Ni<sub>8</sub>RuSe<sub>8</sub> (nickel ruthenium selenide) in Fm-3m by DFT-r2SCAN -> local magnetic moment on Ni 0.06 μB
LuBiO<sub>3</sub> (lutetium bismuth oxide) in Pnma, electrons by HSE06 + spin-orbit coupling -> Seebeck coefficient α for a doping density of 1e+18/cm³ at 900 K -767 μV K⁻¹, Seebeck coefficient α for a doping density of 1e+19/cm³ at 900 K -569 μV K⁻¹, Seebeck coefficient α for a doping density of 1e+20/cm³ at 900 K -371 μV K⁻¹, Seebeck coefficient α for a doping density of 1e+21/cm³ at 900 K -177 μV K⁻¹
Mn-Co-Al compound Mn<sub>3</sub>Co<sub>4</sub>Al in I4/mmm, j: 0.2, double counting: fixed, bands: r2scan, kelvin: 600 by r²SCAN+DMFT at 600 K with J = 0.2 eV and a fixed double counting (remark: with mostly assumed scattering) -> κ<sub>e</sub>(600 K) from paramagnetic DMFT 23.8 W/(m·K)
CrTiMoO<sub>6</sub> (chromium titanium molybdenum oxide) in P4<sub>2</sub>nm by r²SCAN+U -> bulk modulus divided by modulus of rigidity 2.04, longitudinal acoustic velocity 8.75 km/s, S-wave velocity V<sub>S</sub> 4.77 km/s, Debye-averaged speed of sound 5.32 km/s, Debye temp. 722 K, κ<sub>min</sub> 2.1 W/(m·K)
trigonal lithium hexafluorozirconate by r²SCAN+D3 -> ΔH<sub>f</sub> -3.71 eV per atom
MnNi2Zn in Fm-3m by DFT-r2SCAN -> magnetization M 1.25 Bohr magnetons per atom
Ag<sub>2</sub>BeSiTe<sub>4</sub> in I-4 by r²SCAN and r²SCAN+rVV10 (remark: signs depend on the cell's orientation) -> linear EO (Pockels) coefficient r<sub>41</sub> -4.84 pm/V, linear EO (Pockels) coefficient r<sub>63</sub> -4.38 pm/V, linear EO (Pockels) coefficient r<sub>13</sub> -1.20 pm/V, linear EO (Pockels) coefficient r<sub>51</sub> -1.03 pm/V
TlLuP<sub>2</sub>S<sub>6</sub> in P2<sub>1</sub> by DFT-r2SCAN -> thallium electric field gradient (V<sub>zz</sub>) -4.55 ×10²¹ V/m², EFG asymmetry parameter η at the Tl site 0.60, lutetium electric field gradient (V<sub>zz</sub>) 7.83 ×10²¹ V/m², EFG asymmetry parameter η at the Lu site 0.29, Lu quadrupolar coupling constant C<sub>Q</sub> (absolute value) 660 MHz, highest zero-field quadrupole resonance frequency of the Lu nuclei 140 MHz
SrCuSn<sub>2</sub>Se<sub>4</sub> (strontium copper tin selenide) in Cmcm by r²SCAN+rVV10 -> Im ε<sub>inter</sub> at ħω = 0.5 eV 10, Im ε<sub>inter</sub> at ħω = 0.75 eV 6.9, Im ε<sub>inter</sub> at ħω = 1 eV 5.6, Im ε<sub>inter</sub> at ħω = 1.25 eV 4.0, Im ε<sub>inter</sub> at ħω = 1.5 eV 4.1, Im ε<sub>inter</sub> at ħω = 2 eV 3.5
PdSi4P4 in P1, at 600 K by DFT-r2SCAN -> upper cut-off frequency enclosing 50% of the integrated spectral thermal conductivity κ(ω) for 100 nm grains 82 1/cm, upper cut-off frequency enclosing 90% of the integrated spectral thermal conductivity κ(ω) for 100 nm grains 169 1/cm
MgV<sub>6</sub>O<sub>15</sub> (magnesium vanadium oxide) in Cm by r²SCAN+U -> 3d-projected local density of states at the Fermi level per eV per vanadium atom 0.14, 2p-projected local density of states at the Fermi level per eV per oxygen atom 0.016
Nb-Co-Zn compound Nb<sub>2</sub>Co<sub>3</sub>Zn in P6<sub>3</sub>/mmc by DFT-r2SCAN -> R at λ = 450 nm 58 %, R at λ = 550 nm 62 %, R at λ = 633 nm 61 %, R at λ = 650 nm 60 %
thortveitite-type magnesium pyroarsenate, electrons by HSE06 + spin-orbit coupling -> Seebeck coefficient α for a doping density of 1e+18/cm³ at 900 K -525 μV K⁻¹, Seebeck coefficient α for a doping density of 1e+19/cm³ at 900 K -328 μV K⁻¹, Seebeck coefficient α for a doping density of 1e+20/cm³ at 900 K -149 μV K⁻¹
Ca-Mg-Ir-Ga compound Ca<sub>2</sub>Mg<sub>3</sub>Ir<sub>2</sub>Ga in Cm by DFT-r2SCAN -> ε<sub>1</sub> at 633 nm -5.6, absorptive part ε<sub>2</sub> of the complex permittivity for 633 nm light 17
Ti-Mn-Ga compound TiMnGa<sub>2</sub> in P4/mmm by r²SCAN + spin-orbit coupling -> Ti orbital magnetic moment (spin quantization axis along c) -0.002 μB, m<sub>L</sub>(Ti) with spins along the a direction -0.005 μB
IrCu3Zn in P21/m by DFT-r2SCAN -> worst-axis ρ<sub>0λ</sub> 14.1 ×10⁻¹⁶ Ω m²